Simulation summary

HSE06 run on In3SnBi [P21/m, No. 11] finished: unit cell volume = 285.1 Å³, number of formula units Z = 2, volume per atom = 28.51 Å³
r2SCAN run on VWN2 [Pmm2, No. 25] finished: volume of the conventional unit cell = 37.59 Å³, number of formula units Z = 1
r2SCAN run on SrPtZn2Ge [Imm2] finished: volume of the unit cell = 197.3 Å³, number of formula units Z = 2
PBEsol run on cubic perovskite FeBiO3 (remark: doubtful) finished: unit cell volume = 55.28 Å³, number of formula units Z = 1
PBEsol run on Ga4N3P [P3m1] finished: volume of the conventional unit cell (Z = 1) = 106.3 Å³
PBEsol run on BeCuAgGeTe4 [I-4, No. 82] finished: cell volume V (Z = 2) = 424.6 Å³
PET-OMat-S (machine-learned potential) run on Cs2PbZnBr6 [P4/mmm] finished: unit cell volume (Z = 1) = 377.6 Å³
r2SCAN run on CsGdOs4Si4 [P4/mmm, No. 123] finished: unit cell volume (10 atoms) = 208.6 Å³
r²SCAN+rVV10 run on SrLaAgTeSe2 [Cmcm, No. 63] finished: unit cell volume (Z = 4) = 716.4 Å³
PW91 run on rocksalt TiN [Fm-3m, No. 225] finished: volume of the conventional unit cell = 76.90 Å³, number of formula units Z = 4, volume per atom = 9.612 Å³
r²SCAN+U run on LiFeCr2O6 [R3, No. 146] finished: cell volume (hexagonal axes) = 280.5 Å³, number of formula units Z = 3
PBE run on CoSbS [P213, No. 198] finished: unit cell volume (12 atoms) = 199.6 Å³
rev-vdW-DF2 run on LaPdGeC [P4/nmm, No. 129] finished: volume of the unit cell (Z = 2) = 146.4 Å³
HSE06 run on orthorhombic Cu8SiS6 finished: unit cell volume (30 atoms) = 474.9 Å³, volume per atom = 15.83 Å³
PBEsol run on Al3In5P2Sb6 [Pm, No. 6] finished: unit cell volume = 479.5 Å³, number of atoms in the cell = 16, volume per atom = 29.97 Å³
r²SCAN+rVV10 run on Zr2AgNiCu2In2 [P-4m2, No. 115] finished: volume of the unit cell (8 atoms) = 133.0 Å³